HSE06 with spin–orbit coupling predicts that electrons in SrSnP (P4/nmm) has a Seebeck coefficient at 900 K (doping 1e+20 per cm³) of -7 μV/K.
HSE06 with spin–orbit coupling predicts that free carriers (electrons) in Ca3Ta2O8 (C2/c) (remark: The electrons are so heavy that they may hop rather than move in bands, which the calculation assumes) has a Seebeck coefficient at 900 K (doping 1e+18 per cm³) of -832 μV/K, a Seebeck coefficient at 900 K (doping 1e+19 per cm³) of -633 μV/K, a Seebeck coefficient at 900 K (doping 1e+20 per cm³) of -435 μV/K and a Seebeck coefficient at 900 K (doping 1e+21 per cm³) of -238 μV/K.
HSE06 with spin–orbit coupling predicts that free carriers (electrons) in C5H12CuIN2S (P-1) has a Seebeck coefficient at 900 K (doping 1e+18 per cm³) of -739 μV/K, a Seebeck coefficient at 900 K (doping 1e+19 per cm³) of -541 μV/K, a Seebeck coefficient at 900 K (doping 1e+20 per cm³) of -344 μV/K and a Seebeck coefficient at 900 K (doping 1e+21 per cm³) of -155 μV/K.
HSE06 with spin–orbit coupling gives p-type carriers in Au2S (Pn-3m) a Seebeck coefficient at 900 K (doping 1e+18 per cm³) of 620 μV/K, a Seebeck coefficient at 900 K (doping 1e+19 per cm³) of 424 μV/K, a Seebeck coefficient at 900 K (doping 1e+20 per cm³) of 243 μV/K and a Seebeck coefficient at 900 K (doping 1e+21 per cm³) of 128 μV/K.